First-principles data

formula; symmetry; theory; remark; result
NbO2; No. 139; SevenNet-0 (machine-learned potential); -; "unit cell volume (Z = 8) 344.5 Å³; volume per atom 14.35 Å³"
CaMg5(CO3)(PO4)3(OH); No. 2; r²SCAN+rVV10; -; conventional cell volume (Z = 2) 568.6 Å³
AlLiRhSi; No. 216; DFT-r2SCAN; -; "volume of the conventional unit cell 203.7 Å³; number of atoms in the cell 16; volume per atom 12.73 Å³"
Ag3Bi8Sr4; No. 115; r²SCAN+rVV10; -; "unit cell volume 455.4 Å³; number of formula units Z 1; volume per atom 30.36 Å³"
LiBeAs; P63mc; DFT-r2SCAN; -; volume of the unit cell (Z = 2) 80.34 Å³
CsMnS4Sr; No. 11; r²SCAN+rVV10; -; "unit cell volume 382.6 Å³; number of atoms in the cell 14; volume per atom 27.33 Å³"
As2Mg2Sr; No. 194; DFT-r2SCAN; -; "unit cell volume (Z = 2) 251.9 Å³; volume per atom 25.19 Å³"
Pt; No. 225; GFN1-xTB (tight binding); -; "unit cell volume (4 atoms) 69.25 Å³; volume per atom 17.31 Å³"
PbBeZn2Te4; P3m1; BEEF-vdW; -; volume of the conventional unit cell (Z = 1) 255.9 Å³
Ta6PdPt; Pm-3; MACE-MPA-0 (machine-learned potential); -; cell volume V (Z = 1) 136.5 Å³
AgCuNi2Sn4; No. 164; SevenNet-l3i5 (machine-learned potential); -; "volume of the conventional unit cell 155.0 Å³; number of formula units Z 1"
O4WZn2; No. 15; DFT-r2SCAN; -; volume of the conventional unit cell (Z = 4) 374.1 Å³
GaLiO2; No. 33; SevenNet-l3i5 (machine-learned potential); -; "volume of the unit cell (Z = 4) 179.9 Å³; volume per atom 11.24 Å³"
Al2BaPo4; No. 97; DFT-r2SCAN; -; unit cell volume (14 atoms) 540.5 Å³
trigonal Se; P3121; DFT-PBEsol; doubtful: it relaxed to a cell whose proportions differ from the given one's by over 8%; unit-cell volume (3 atoms) 72.18 Å³
Ge3Yb2Zn3; No. 12; DFT-r2SCAN; -; "volume of the unit cell 613.4 Å³; number of atoms in the cell 32"
Al2In3Ta3; No. 189; DFT-PBEsol; -; "unit cell volume (Z = 1) 147.2 Å³; volume per atom 18.40 Å³"
Na3O4U; No. 139; DFT-HSE06; -; "conventional cell volume 214.3 Å³; number of atoms in the cell 16; volume per atom 13.39 Å³"
CaPdAu; Imma; PET-OMat-S (machine-learned potential); -; "unit cell volume 244.9 Å³; number of formula units Z 4; volume per atom 20.41 Å³"
ordered CsBr0.5Cl2.5; No. 166; r²SCAN+rVV10; -; unit cell volume (hexagonal axes, 24 atoms) 750.2 Å³
ordered Y4Te0.5Se0.5S4; No. 2; MACE-MPA-0 (machine-learned potential); -; "unit cell volume 455.3 Å³; number of atoms in the cell 18"
B1 OZn; -; SevenNet-l3i5 (machine-learned potential); -; unit cell volume (8 atoms) 81.63 Å³
O8PbRu3; No. 12; DFT-PBE; -; unit cell volume (Z = 2) 285.1 Å³
ordered W0.5Mo0.5O3; No. 6; vdW-DF-C09; -; "volume of the conventional unit cell 98.37 Å³; number of atoms in the cell 8"